- Lu₃InGe₄O₁₄ (space group R3̄m, no. 166): r²SCAN average electron effective mass 0.33 mₑ